Simulation summary

compound & symmetry & functional & result \\
\hline
WO$_{2}$ & Fm-3m & PET-OMat-S (machine-learned potential) & conventional cell volume 128.5 Å³; number of formula units Z 4 \\
RhNiCo$_{2}$W$_{2}$ & C2 & r²SCAN & volume of the unit cell 151.8 Å³; number of formula units Z 2 \\
MnSrSbF & P4/nmm & r²SCAN & cell volume V (8 atoms) 176.9 Å³; volume per atom 22.11 Å³ \\
WTaS$_{4}$ & Pmma & PBE+D3(BJ) & cell volume V (12 atoms) 217.4 Å³ \\
Ga$_{2}$PtZr & Cmcm & HISS & conventional cell volume 265.5 Å³; number of formula units Z 4 \\
GaTaSc & P4/nmm & r²SCAN+D3(BJ)-ATM & unit cell volume (Z = 2) 114.7 Å³ \\
SnAu$_{8}$Ag$_{2}$ & C2/m & r²SCAN & cell volume V 395.3 Å³; number of atoms in the cell 22 \\
Ni$_{4}$YLa & F-43m & r²SCAN & conventional cell volume (24 atoms) 376.1 Å³ \\
NiHfB$_{2}$O$_{6}$ & Pnn2 & r²SCAN+U & volume of the unit cell 202.0 Å³; number of formula units Z 2 \\
Pb$_{3}$SeTe$_{2}$ & P-3m1 & HSE & conventional cell volume (6 atoms) 196.6 Å³; volume per atom 32.76 Å³ \\
zinc-blende Sn$_{0.5}$Ge$_{0.5}$ & - & GGA-PBEsol & unit cell volume (8 atoms) 239.2 Å³ \\
Ti$_{3}$Cu$_{3}$NbTa & P4mm & r²SCAN & unit cell volume (Z = 1) 122.0 Å³ \\
V$_{3}$TaO$_{6}$ & R3 & r²SCAN+U & cell volume (hexagonal axes, 30 atoms) 324.6 Å³ \\
InAu$_{2}$La$_{2}$ & P4/mbm & r²SCAN & unit cell volume 267.5 Å³; number of formula units Z 2 \\
Pb3GeSe4 & Pm & rVV10 & volume of the conventional unit cell 246.8 Å³; number of atoms in the cell 8; volume per atom 30.85 Å³ \\
Ga4TeSe2S & P3m1 & PBE+D3 & volume of the unit cell (8 atoms) 206.4 Å³ \\
Ga$_{4}$N$_{3}$As & P3m1 & GGA-PBEsol & cell volume 109.9 Å³; number of atoms in the cell 8 \\
MoO$_{3}$ & P2$_{1}$2$_{1}$2$_{1}$ & HSE & unit cell volume (16 atoms) 198.4 Å³; volume per atom 12.40 Å³ \\
Al5AgSeS7 & R3m & HSE & volume of the conventional unit cell (hexagonal axes) 790.5 Å³; number of formula units Z 3 \\
C$_{12}$H$_{14}$BiBr$_{5}$N$_{2}$ & P2$_{1}$/c & r²SCAN+rVV10 & conventional cell volume (Z = 2) 940.4 Å³; volume per atom 13.83 Å³ \\
SnGaCu & F-43m & r²SCAN & volume of the conventional unit cell 227.3 Å³; number of atoms in the cell 12 \\
BiSb5Se4S2Te3 & P1 & HSE06+D3 & unit cell volume (Z = 1) 434.4 Å³; volume per atom 28.96 Å³ \\
NiPtFe$_{2}$ & R-3m & EAM (force field) & conventional cell volume (hexagonal axes, 12 atoms) 143.5 Å³; volume per atom 11.96 Å³ \\
Ge$_{2}$MoSi$_{2}$Ta & C2/m & GGA-PBEsol & unit cell volume 175.6 Å³; number of formula units Z 2; volume per atom 14.64 Å³ \\
ordered Mg$_{0.4}$Zn$_{0.6}$O & Cm & r²SCAN+rVV10 & cell volume (20 atoms) 234.3 Å³ \\
Ga$_{2}$In$_{3}$ZnRh$_{8}$Ti$_{2}$ & I4/mmm & PET-MAD-S 1.6 (machine-learned potential) & cell volume 476.8 Å³; number of atoms in the cell 32; volume per atom 14.90 Å³ \\
Cr$_{2}$ZrSiC$_{4}$ & P3m1 & AM05 & unit cell volume 90.95 Å³; number of atoms in the cell 8 \\
ZnNaPO$_{4}$ & P2$_{1}$/c & r²SCAN & unit cell volume (Z = 4) 381.6 Å³ \\
ThSi2-type BaGe$_{2}$ & - & r²SCAN & unit cell volume 338.8 Å³; number of formula units Z 4 \\
GaTiB & P-6m2 & HSE & unit cell volume 36.21 Å³; number of formula units Z 1 \\
Al$_{2}$GaIn$_{3}$Zn$_{6}$S$_{15}$ & P31m & optB86b-vdW & cell volume V 552.1 Å³; number of formula units Z 1; volume per atom 20.45 Å³ \\
Ta$_{3}$N$_{4}$ & Pm-3m & r²SCAN & volume of the unit cell 78.12 Å³; number of formula units Z 1; volume per atom 11.16 Å³ \\